Calculated properties

K₄PI in R-3m
functional: DFT-r2SCAN
unit cell volume (hexagonal axes): 797.7 Å³
number of formula units Z: 3